DFT results

Formula & Symmetry & Method & Result \\
\hline
Ge2SeTe & P3m1 & PET-OMat-S (machine-learned potential) & unit cell volume 313.3 Å³; number of formula units Z 3 \\
ScAuAl & P63mc & PBEsol & volume of the conventional unit cell (Z = 2) 107.6 Å³ \\